First-principles data

r²SCAN+U+rVV10 gives monoclinic FeNbCl6 [C2] a magnetization M of 0.38 μB/atom.
r²SCAN+rVV10 predicts that tetragonal BaAg2Se2 [I4/mmm] has a magnetization M of 0.00 μB/atom.
r2SCAN predicts that tetragonal niobia [I41/amd] has a magnetization M of 0.00 μB/atom.
r2SCAN gives cubic boron nitride [F-43m] a magnetization M of 0.00 μB/atom.
r²SCAN+rVV10 predicts that tetragonal HgTl3Bi [I4mm] has a magnetization M of 0.00 μB/atom.
r²SCAN+rVV10 gives monoclinic Hg4SbF5 [C2] a magnetization M of 0.00 μB/atom.
PBE gives NiAs-type titanium monoantimonide a magnetization M of 0.00 μB/atom.
r²SCAN+rVV10 gives monoclinic Rb2PaTaSe6 [P21/c] a magnetization M of 0.00 μB/atom.
r2SCAN predicts that hexagonal Sc2Zr3Sb4 [P63/mcm] has a magnetization M of 0.05 μB/atom.
HSE06 gives Th2O2NF [R3m] a magnetization M of 0.00 μB/atom.
r²SCAN+rVV10 predicts that rhombohedral LuYCl6 [R-3] has a magnetization M of 0.00 μB/atom.
r2SCAN predicts that tetragonal K2MgPdF6 [P4/mmm] has a magnetization M of 0.00 μB/atom.